DFT results

When AgClSb (P-3m1, #164) is calculated with hybrid DFT (HSE06), the calculated minimum direct band gap is 1.21 eV.

We ran hybrid DFT (HSE06) on Ba3BiCsSn (R3m, #160) and found that its calculated minimum direct band gap is 0.86 eV.